crystal; space group; case; functional; remark; result
hafnium zirconate; #7; tungsten atom occupying a hafnium lattice site, chemically ordered alloy; PBE0; "some electrons of W_Hf(-6) may be the host's own; W_Hf(-6) may not be converged; the host may rearrange around W_Hf(-6)"; metastable trap level Et − Ev (6−/5−) 5.86 eV
zircon-type hafnium(IV) silicate; -; hafnium vacancy; PBE0; v_Hf(-4) may not be converged; metastable trap level Et − Ev (4−/3−) 2.35 eV
beta-gallia; -; pair made of an indium atom occupying a gallium lattice site and an oxygen vacancy; HSE06; -; "metastable trap level Et − Ev (+/2+) 3.09 eV; metastable trap depth Ec − Et (+/2+) 1.10 eV; metastable trap level Et − Ev (0/+) 2.10 eV; metastable trap depth Ec − Et (0/+) 2.09 eV"
argutite (germanium oxide); -; pair made of a nitrogen atom occupying an oxygen lattice site and an oxygen vacancy; HSE06; N_O–v_O(+4) may not be converged; "metastable trap level Et − Ev (3+/4+) 0.28 eV; metastable trap depth Ec − Et (3+/4+) 3.45 eV"
zircon (ZrSiO4); -; pair made of a fluorine atom occupying an oxygen lattice site and a nitrogen atom occupying an oxygen lattice site; HSE06; the host may rearrange around F_O–N_O(-2); "metastable trap level Et − Ev (2−/−) 5.57 eV; metastable trap depth Ec − Et (2−/−) 0.89 eV"
bixbyite indium sesquioxide; #206; pair made of a magnesium atom occupying an indium lattice site and a nitrogen atom occupying an oxygen lattice site; PBE0; -; metastable trap level Et − Ev (2+/3+) 1.38 eV
hexagonal lanthanum(III) oxide; -; pair made of a nitrogen atom occupying an oxygen lattice site and a lanthanum vacancy; HSE06; -; "metastable trap level Et − Ev (2+/3+) 1.42 eV; metastable trap depth Ec − Et (2+/3+) 3.89 eV; metastable trap level Et − Ev (2−/−) 2.78 eV; metastable trap depth Ec − Et (2−/−) 2.52 eV; metastable trap level Et − Ev (3−/2−) 2.63 eV; metastable trap depth Ec − Et (3−/2−) 2.68 eV"
sinoite (disilicon dinitride oxide); -; phosphorus atom occupying a silicon lattice site; r2SCAN; -; "metastable trap level Et − Ev (0/+) 4.61 eV; metastable trap level Et − Ev (−/0) 3.32 eV; metastable trap level Et − Ev (2−/−) 5.57 eV"
4H-carborundum; -; pair made of a boron atom occupying a carbon lattice site and a beryllium atom occupying a silicon lattice site; r2SCAN; B_C–Be_Si can rearrange into a lower defect; "metastable trap level Et − Ev (0/+) -0.14 eV; metastable trap level Et − Ev (−/0) 0.21 eV"
alpha-Al2O3; R-3c; Ga on Al's site next to interstitial O; r2SCAN; "some electrons of Ga_Al–O_i(-4) may be the host's own; Ga_Al–O_i(-4) may not be converged"; metastable trap level Et − Ev (4−/3−) 6.37 eV
m-zirconium oxide; -; pair made of an oxygen vacancy and hydrogen at an interstitial site; HSE06; -; "metastable trap level Et − Ev (2+/3+) 3.58 eV; metastable trap depth Ec − Et (2+/3+) 1.63 eV"
m-hafnium dioxide; -; pair made of a silicon atom occupying a hafnium lattice site and fluorine at an interstitial site; HSE06; "some electrons of Si_Hf–F_i(-3) may be the host's own; Si_Hf–F_i can rearrange into a lower defect"; "metastable trap level Et − Ev (3−/2−) 5.06 eV; metastable trap depth Ec − Et (3−/2−) 0.63 eV"